Formula & Symmetry & Method & Result \\
\hline
Sn$_4$Rh$_2$Ba$_3$ & C2/m & r2SCAN & elastic constant (C11) 53.3 GPa; elastic constant (C12) 42.2 GPa; elastic constant (C13) 24.4 GPa; elastic constant (C22) 90.0 GPa; elastic constant (C23) 22.0 GPa; elastic constant (C33) 102 GPa \\
C$_3$H$_{14}$FGe$_2$InN$_2$O$_7$ & P-1 & r2SCAN+rVV10 & elastic constant (C24) -7.8 GPa; elastic constant (C25) -2.1 GPa; elastic constant (C26) 1.3 GPa; elastic constant (C34) -0.8 GPa; elastic constant (C35) 3.9 GPa; elastic constant (C36) -3.4 GPa \\
HfSbSe$_4$ & C2/m & r2SCAN+rVV10 & elastic constant (C46) -14.3 GPa \\
Al(C$_4$O$_4$)(OH)·3H$_2$O & P-1 & r2SCAN+rVV10 & elastic constant (C11) 29.0 GPa; elastic constant (C12) 27.5 GPa; elastic constant (C13) 35.1 GPa; elastic constant (C22) 62.0 GPa; elastic constant (C23) 32.6 GPa; elastic constant (C33) 108 GPa \\
FeCaF$_6$ & P-1 & r2SCAN+U & elastic constant (C45) -0.3 GPa; elastic constant (C46) 10.0 GPa; elastic constant (C56) -15.9 GPa \\
Zr3Fe8Ge & R3m & r2SCAN & elastic constant (C11) 253 GPa; elastic constant (C12) 102 GPa; elastic constant (C13) 88.2 GPa; elastic constant (C33) 259 GPa; elastic constant (C44) 60.0 GPa; elastic constant (C14) -10.2 GPa \\
VAgP$_2$O$_7$ & P2$_1$/c & r2SCAN+U & elastic constant (C46) -10.0 GPa \\
AgTi$_5$ & Cmmm & r2SCAN & elastic constant (C11) 155 GPa; elastic constant (C12) 95.3 GPa; elastic constant (C13) 93.7 GPa; elastic constant (C22) 141 GPa; elastic constant (C23) 99.0 GPa; elastic constant (C33) 151 GPa \\
ZrCu$_2$Na$_2$S$_4$ & C2/m & r2SCAN & elastic constant (C46) 6.5 GPa \\
Sn$_2$Ir$_2$Ce & P4/nmm & r2SCAN & elastic constant (C11) 182 GPa; elastic constant (C12) 97.5 GPa; elastic constant (C13) 114 GPa; elastic constant (C33) 203 GPa; elastic constant (C44) 29.2 GPa; elastic constant (C66) 42.4 GPa \\
SnPt$_6$Ba$_2$P & C2/m & r2SCAN & elastic constant (C11) 146 GPa; elastic constant (C12) 84.8 GPa; elastic constant (C13) 86.3 GPa; elastic constant (C22) 150 GPa; elastic constant (C23) 92.8 GPa; elastic constant (C33) 154 GPa \\
Au$_4$Ca$_3$ & R-3 & r2SCAN & elastic constant (C15) -1.8 GPa \\